Simulation summary

Calculations on Hf5Sn2N4 (space group P63/mmc) with r²SCAN yield a unit cell volume of 323.8 Å³, a number of formula units Z of 2 and a volume per atom of 14.72 Å³. Calculations on As2 Ba4 Cs1 Rb3 Sb2 (space group I4mm) with PET-OMat-S (machine-learned potential) yield a unit cell volume (24 atoms) of 1183 Å³. Calculations on As1 S2 (space group C2/m) with HSE06+D3 yield a unit cell volume of 281.2 Å³ and a number of atoms in the cell of 12. Calculations on zinc phosphorus trisulfide (space group C2/m) with r²SCAN yield a unit cell volume (Z = 2) of 415.6 Å³.